Computed values

According to r2SCAN meta-GGA, gallium antimonate in P2₁/c, no. 14 (at T = 600 K) has a cubic forces at classical thermal displacements percent of harmonic of 17, a four phonon percent of heat carrying phonons scattering of 9 and a tunnelling percent of conductivity of 7.
According to r2SCAN meta-GGA, a C-on-B substitution (3-fold site) in MgCrFe₂B₄ in Pmmm, no. 47 (site fraction 1/16) (remark: doubtful: the cells may be in different spin or electronic states, so their differences needn't come from the stated change) has a substitution energy of 1.72 eV.
At the r2SCAN meta-GGA level, Nb₂W₅Mo₅ in C2/m, no. 12 shows an elastic constant (C46) of -0.2 GPa.
According to DFT (PBEsol), TaCoSi in Pnma, no. 62 has a net magnetic moment of 0.00 μB/atom.
According to r2SCAN+rVV10, Rb3La2YSe6 in C2/m has a volume of 32.5 Å³/atom.
At the r2SCAN+rVV10 level, C₄N₄S₃ in Pbcn, no. 60 shows a mean Bader basin volume (C) of 9.3 Å³, a mean Bader basin volume (N) of 18.6 Å³ and a mean Bader basin volume (S) of 19.4 Å³.
At the r2SCAN+rVV10 level, the (101̄4) RbGdS₂ surface in R3̄m, no. 166 (S-terminated, with RbGd beneath) shows a tensile surface stress averaged over directions of 0.5 N/m.
According to r2SCAN meta-GGA, the (100) Ba₈Ca surface in I4/mmm, no. 139 (film thickness 19.1 Å) has a work function of 2.34 eV.
At the WC level, HfIr2Ga in I4/mmm (remark: doubtful: it includes the strain energy of another functional's geometry) shows a formation energy of -0.80 eV/atom.
At the r2SCAN meta-GGA level, the (011) yttrium(III) phosphate surface in P2₁/c, no. 14 shows a surface energy of 0.62 J/m2.
According to HSE06+SOC, holes in 2H-stannic sulfide has a highest power factor over relaxation time (300 K) of 38 ×10¹⁰ W/(m K² s), a highest power factor over relaxation time (600 K) of 92 ×10¹⁰ W/(m K² s) and a highest power factor over relaxation time (900 K) of 130 ×10¹⁰ W/(m K² s).
At the BEEF-vdW level, ZrAl in P4/mmm, no. 123 shows a formation energy of -0.45 eV/atom. Experiment gives ZrAl (Cmcm) a formation enthalpy of -85 kJ/mol.
At the r2SCAN meta-GGA level, L21 Ni₂TaAl shows a shear modulus of 67 GPa and a Young's modulus of 181 GPa.
At the mBEEF level, the (100) Sc₅GaTe₄ surface in I4/m, no. 87 (film thickness 9.1 Å) (remark: doubtful: it includes the strain energy of another functional's geometry) shows a surface energy of 0.80 J/m2.
At the r2SCAN with HSE06 band edges level, interstitial S in Ag₂TeS₃ in Cc, no. 9 shows a transition level above valence band (-1/-2) of 2.19 eV and a transition level below conduction band (-1/-2) of 0.08 eV.
According to r2SCAN meta-GGA, Zr₃Mn₂Al in P4/mmm, no. 123 has a permittivity at 633 nm (ε1) of -5.4 and a permittivity at 633 nm (ε2) of 25.
According to r2SCAN meta-GGA, calcium cyanate in R3c, no. 161 has an electron Frohlich coupling of 7.87, a hole Frohlich coupling of 8.32 and a mean longitudinal polar phonon of 44 meV.
According to DFT (PBEsol), RhAsSe in P2₁3, no. 198 has a volume of 17.3 Å³/atom.
According to ωB97X, In₂GaAlP₄ in Pmm2, no. 25 has a calculated band gap of 6.53 eV. When Al0.25Ga0.25In0.5P (alloy, F-43m) is measured, the band gap is 2.25 eV (disordered alloy, at direct-indirect crossover composition).
According to r2SCAN meta-GGA, a neutral La vacancy in LaTa₃O₉ in Pnma, no. 62 (in the lanthanum-rich limit) has a formation energy of 13.76 eV.
At the r2SCAN meta-GGA level, TiFeB₃ in Cmcm, no. 63 shows a plasma frequency of 2.35 eV, a rms Fermi velocity of 2.62 ×10⁵ m/s, a resistivity times mean free path of 25.2 ×10⁻¹⁶ Ω m², a lowest plasma frequency of 1.98 eV, a highest plasma frequency of 2.54 eV and a resistivity times mean free path along best axis of 21.2 ×10⁻¹⁶ Ω m².
At the DFT (PBEsol) level, a neutral Ga vacancy (11-fold site) in Mn3Ga4 in R-3m (28-atom cell, Ga-rich) shows a formation energy of 2.15 eV.
At the HSE06+BSE level, SrNiSO₆ in P312, no. 149 (+1% biaxial strain parallel to (0001), zero out-of-plane strain) shows an energy of the lowest bright exciton of 2.246 eV.
At the r2SCAN meta-GGA level, ε-dititanium nitride in P4₂/mnm, no. 136 shows a resistivity rise at 300 K of 0.45 % per K, a resistivity at 77 K of 1.5 μΩ cm, a resistivity of 8nm wire along best of three axes at 300 K of 18 μΩ cm, a current weighted mean free path at 300 K of 5.9 nm, a Drude lifetime at 300 K of 14 fs and an electronic thermal conductivity by Wiedemann Franz at 300 K of 32 W/(m K).
At the r2SCAN meta-GGA level, AgMgPt2O6 in Cmmm (at 300 K) shows a lattice thermal conductivity of 18 W/(m K), an isotopically pure lattice thermal conductivity of 18 W/(m K), a lattice thermal conductivity in 100 nm grains of 10 W/(m K), a lattice thermal diffusivity of 6.7 mm²/s, an isochoric heat capacity of 2.69 MJ/(m³ K) and a heat capacity weighted anharmonic linewidth percent of frequency of 1.9.
At the PET-OMat-S (machine-learned potential) level, CoMn₃ in P4/nmm, no. 129 shows a bulk modulus of 127 GPa.
According to r2SCAN meta-GGA, TiNi4Si2 in P42/mnm has a calculated band gap of 0.00 eV.
At the DFT (PBEsol) level, Pt₂GeSi in Pmma, no. 51 shows a density of states within about 0.2 eV of the Fermi level of 0.169 states/eV per atom.
According to HSE06 hybrid DFT, a Bi vacancy in Bi₃AsTe₆ in R3m, no. 160 (at (0, 0, 0.51), Wyckoff 3a) has a transition level above valence band (+1/-3) of 0.20 eV and a transition level below conduction band (+1/-3) of 0.44 eV.
At the WC level, NbMo₄ in R3̄m, no. 166 shows a density of states within about 0.2 eV of the Fermi level of 0.522 states/eV per atom.
According to r2SCAN meta-GGA, Zr₄Ga₃Ge in Imm2, no. 44 has a shear modulus of 82 GPa and a Young's modulus of 201 GPa.
According to r2SCAN shifted to the HSE06 gap, farringtonite magnesium orthophosphate has a refractive index at 589 nm (at 57° from c) of 1.54, a refractive index at 589 nm (along b) of 1.55 and a refractive index at 589 nm (at 27° from a) of 1.56. As measured, it has a refractive index of 1.559 (farringtonite, at 589 nm, greatest principal value, natural mineral).